Ba₂Cu₂S₃ in C2/m | r2SCAN+SOC (remark: The undoped crystal's own electrons and holes change the coefficient by 10 μV/K or more up to 10¹⁸ per cm³ at 600 K and up to 10¹⁹ at 900 K, and the second set's often at heavier doping and lower temperature too. Those values, of which some even have their sign reversed, hang on the gap, and on giving electrons and holes the same relaxation time. r2SCAN usually makes a gap too narrow. HSE06 gives these bands a gap of 1.49 eV) | undoped Seebeck coefficient (best conducting, 600 K): -164 μV/K | undoped Seebeck coefficient (best conducting, 900 K): -70 μV/K | undoped Seebeck coefficient (second, 600 K): -639 μV/K | undoped Seebeck coefficient (second, 900 K): -501 μV/K | undoped Seebeck coefficient (third, 600 K): -271 μV/K | undoped Seebeck coefficient (third, 900 K): -219 μV/K
AgCd₂GaSe₄ in I-42m | r2SCAN+SOC (remark: The undoped crystal's own electrons and holes change the coefficient by 10 μV/K or more up to 10¹⁸ per cm³ at 900 K, and the second set's often at heavier doping and lower temperature too. Those values hang on the gap, and on giving electrons and holes the same relaxation time. r2SCAN usually makes a gap too narrow. HSE06 gives these bands a gap of 1.39 eV) | undoped Seebeck coefficient (a, 600 K): -582 μV/K | undoped Seebeck coefficient (a, 900 K): -398 μV/K | undoped Seebeck coefficient (c, 600 K): -555 μV/K | undoped Seebeck coefficient (c, 900 K): -390 μV/K